Calculated properties

crystal  space group  functional  electron mean free path at 300 K [nm]
rock-salt LuS  Fm-3m  PBEsol  4.479